DFT results

scandium zirconium tin nitride (ScZrSnN) (space group P-3m1) by r2SCAN+SOC → volume of the unit cell 136.8 Å³, number of atoms in the cell 8, volume per atom 17.10 Å³
calcium silicide (Ca2Si3) (space group Immm) by SOGGA → volume of the unit cell (10 atoms) 201.5 Å³
cesium manganese vanadium bromide (Cs2MnVBr6) (space group Fm-3m) by DFT-HSE06 → volume of the unit cell 1259 Å³, number of formula units Z 4
mercury strontium zinc oxide (Hg4SrZn3O8) (space group R-3m) by DFT-PBEsol → volume of the unit cell (hexagonal axes) 706.0 Å³, number of atoms in the cell 48
gold cadmium aluminum selenide (AuCd2AlSe4) (space group I-42m) by DFT-PBEsol → volume of the unit cell 414.3 Å³, number of atoms in the cell 16
Zn3S2Se (space group Cm) by DFT-PBEsol → volume of the unit cell (24 atoms) 485.2 Å³
Sr2V2O13Se3 (space group P2_1/c) by DFT-r2SCAN → volume of the unit cell 1208 Å³, number of atoms in the cell 80, volume per atom 15.10 Å³
WC-type niobium nitride by DFT-PBE → volume of the unit cell 21.89 Å³, number of atoms in the cell 2
protactinium tantalum vanadium oxide (PaTaVO6) (space group P-31c) by r2SCAN+U → volume of the unit cell (Z = 2) 231.1 Å³
Hf-Mo-Mn compound HfMo2Mn (space group C2) by DFT-r2SCAN → volume of the unit cell (160 atoms) 2722 Å³
strontium oxide (space group P4/nmm) by rev-vdW-DF2 → volume of the unit cell (4 atoms) 67.99 Å³
hafnium selenide (HfSe) (space group I4_1md) by vdW-DF3-opt1 → volume of the unit cell (8 atoms) 153.3 Å³
ordered Hf0.5Ti0.5O2 (space group I4_1/amd) by DFT-PBEsol → volume of the unit cell (24 atoms) 287.3 Å³, volume per atom 11.97 Å³
cobalt beryllium boride (Co2BeB2) (space group P4/mbm) by DFT-r2SCAN → volume of the unit cell 76.90 Å³, number of atoms in the cell 10
Al2O2Se (space group I4/mmm) by SevenNet-0 (machine-learned potential) → volume of the unit cell 124.2 Å³, number of atoms in the cell 10
CaLi2OTe (space group P4/mmm) by BLYP → volume of the unit cell 91.12 Å³, number of atoms in the cell 5